Formula & Symmetry & Case & Theory & Remark & Result \\
\hline
Sr$_{8}$PdCu$_{2}$ & C2/m & - & r²SCAN+rVV10 & - & second-order elastic constant C$_{44}$ 0.2 GPa; second-order elastic constant C$_{55}$ 6.1 GPa; second-order elastic constant C$_{66}$ 5.6 GPa; second-order elastic constant C$_{15}$ -5.7 GPa; second-order elastic constant C$_{25}$ 0.9 GPa; second-order elastic constant C$_{35}$ 3.1 GPa \\
RbTl2ZnCl5 & I4/mcm & - & HSE06 & - & calculated band-gap energy 4.12 eV \\
La$_{12}$Ru$_{6}$In & Im$\bar{3}$ & - & r2SCAN & - & average volume per atom 29.0 Å3/atom \\
Sr$_{2}$ScTiO$_{6}$ & C2/m & - & r2SCAN & - & mean Bader effective charge Q$_{B}$ of Sr 1.63 e; mean Bader effective charge Q$_{B}$ of Sc 2.07 e; mean Bader effective charge Q$_{B}$ of Ti 2.35 e; mean Bader effective charge Q$_{B}$ of O -1.28 e \\
Sc3S4 & C2/m & (201) surface & r2SCAN & - & work function 4.01 eV \\
Ni$_{3}$GeS$_{4}$ & Pc & - & r2SCAN & - & average volume per atom 16.3 Å3/atom \\
La3Ru2Ge3 & C2/m & - & r2SCAN & - & shortest Ge–X distance (X in the first shell) 2.425 Å; first-shell Ge bond distance (max.) 3.744 Å \\
C$_{8}$H$_{15}$ClN$_{2}$O & P$\bar{1}$ & - & r²SCAN+rVV10 & - & energy above the hull (EAH) 173 meV/atom; atomisation energy per atom 4.32 eV/atom; calculated density 1.36 g/cc \\
SrMgCl4 & I41/a & - & r²SCAN+rVV10 & - & average volume per atom 25.6 Å3/atom \\
Mg$_{24}$In$_{2}$Te$_{13}$Se$_{13}$(10$\bar{1}$1) surface & R3 & - & r2SCAN & - & E$_{surf}$ 0.44 J/m² \\
ordered GeSe$_{0.5}$S$_{0.5}$ & P2$_{1}$/m & S antisite on the Se site, in the growth that favours it most & r²SCAN+rVV10 with HSE06 band edges & Its formation energy is below zero at every Fermi level, so either the crystal takes up this defect in bulk, or a competing phase that would limit it isn't listed & E$_{form}$ (E$_{F}$ at midgap) -0.11 eV \\
C$_{10}$H$_{10}$O$_{2}$S$_{2}$ & C2/c & - & HSE06+D3 & - & calculated band-gap energy 4.71 eV \\
Cd$_{4}$HgZnS$_{6}$ & P3m1 & - & MACE-MPA-0 (machine-learned potential) & - & single-crystal elastic constant C44 13.80 GPa; Poisson's ratio from the Hill-averaged bulk and shear moduli 0.360; longitudinal sound velocity v$_{l}$ (polycrystalline) 3.850 km/s; polycrystalline transverse sound velocity 1.801 km/s; Debye temperature (elastic) 205.3 K \\
Ba$_{3}$MoN$_{3}$ & P6$_{3}$/m & - & r2SCAN & - & formation enthalpy -0.91 eV/atom \\
Ce2HfN2S2 & I4/mmm & - & PBEsol & - & calculated density 7.454 g/cc; mean nearest-neighbour distance 2.380 Å; a-axis lattice constant 4.172 Å; c 14.10 Å; ⟨d⟩ from the Ce site to its 14 NNs 3.044 Å \\
NiAuPb2 & P-3m1 & -3.6% biaxial strain in the (10-10) plane & r2SCAN & - & average volume per atom 21.3 Å3/atom \\
HgAg$_{2}$SiTe$_{4}$ & I$\bar{4}$2m & - & r2SCAN & - & lowest optical phonon frequency at Γ (imaginary shown as negative) 20.09 cm-1; directionally averaged lattice thermal conductivity κ$_{L}$ at 300 K 0.772 W m-1 K-1; lattice thermal conductivity perpendicular to the c axis at 300 K 0.809 W m-1 K-1; κ$_{ph}$ ∥ c at 300 K 0.697 W m-1 K-1; lattice thermal conductivity (κ$_{xx}$ + κ$_{yy}$ + κ$_{zz}$)/3 at 300 K with one isotope per element 0.778 W m-1 K-1 \\
Ta$_{2}$RuPt & Cmmm & - & PBEsol & - & calculated band-gap energy 0.00 eV \\
NiHf$_{2}$S$_{4}$ & Cm & - & r2SCAN & - & second-order elastic constant C$_{44}$ 64.1 GPa; second-order elastic constant C$_{55}$ 53.6 GPa; second-order elastic constant C$_{66}$ 31.4 GPa; second-order elastic constant C$_{15}$ -1.3 GPa; second-order elastic constant C$_{25}$ 2.6 GPa; second-order elastic constant C$_{35}$ -20.4 GPa \\
MgFe$_{2}$O(PO$_{4}$)$_{2}$ & Pnma & - & r²SCAN+U & - & N$_{V}$ (300 K) 1.1e+21 per cm³; valence-band separation E$_{v1}$ − E$_{v2}$ within the VBM spin channel 0.00 eV; energy distance to the opposite-spin VBM 0.01 eV \\
Ba$_{2}$Ca$_{3}$Al$_{5}$Si$_{5}$ & P$\bar{6}$m2 & - & r2SCAN & - & mean interband ε″ (800–2500 nm) 13 \\
B7As3Sb4 & R3 & - & HSEsol & - & calculated band-gap energy 1.46 eV \\
LiNbO3-type ZnGeO$_{3}$ & - & - & r2SCAN & - & principal EFG component V$_{zz}$ at the Zn site 6.91 ×10²¹ V/m²; EFG asymmetry parameter η at the Zn site 0.00; Zn NQCC (absolute value) 20.4 MHz; max. NQR freq. (Zn) 6.11 MHz; principal EFG component V$_{zz}$ at the Ge site 0.56 ×10²¹ V/m²; EFG asymmetry parameter η at the Ge site 0.00 \\
R$\bar{3}$m Bi$_{4}$Se$_{3}$(0001) on Fm$\bar{3}$m MgO(100) & - & - & r²SCAN+rVV10 & - & minimum distance across the interface d$_{min}$ 3.42 Å; interface dipole barrier 0.48 eV \\
Pt$_{3}$Al & I4/mcm & Al-site Cr, 1 in 8 & HSE12s & - & DOS within ~0.4 eV of E$_{F}$ 0.458 states/eV per atom; spin polarisation near the Fermi level 3.44 %; maximum atom-resolved spin moment 3.245 μ_B \\
BaSrHfSnO$_{6}$ & F$\bar{4}$3m & - & r²SCAN+rVV10 & - & calculated density 7.39 g/cc; energy above the lowest-energy combination of other phases 20 meV/atom; atomisation energy per atom 6.27 eV/atom \\
CaNbO$_{2}$N & Pmc2$_{1}$ & - & r2SCAN & without LO-TO splitting & ω$_{max}$(Γ) 944 cm-1 \\
Pd$_{6}$PtAg & P4/mmm & - & r2SCAN & - & net magnetization 0.30 Bohr magnetons per atom \\
V$_{2}$O$_{2}$(OH)$_{3}$ & Cm & - & r²SCAN+U+rVV10 & - & largest sphere-integrated spin magnetic moment 1.34 μ_B \\
RbLaO$_{2}$ & R$\bar{3}$m & - & r2SCAN & - & averaged Rb self-IFC 40 N/m; averaged La self-IFC 186 N/m; averaged O self-IFC 87 N/m \\
Li4SeO5 & C2/c & - & r2SCAN & - & shear modulus 43.3 GPa; elastic modulus (E) 109 GPa; lateral contraction ratio ν 0.26; calculated density 3.23 g/cc; bulk modulus 74.9 GPa; elastic anisotropy index Aᵁ 1.5 \\
I-4 Ni3P(110) on I-42m Cu2ZnGeS4(110) & - & - & r²SCAN+rVV10 with HSE06 band edges & this method failed a lab check: a barrier's change between two metals on one substrate & n-type barrier height 0.37 eV; p-type barrier height 1.29 eV \\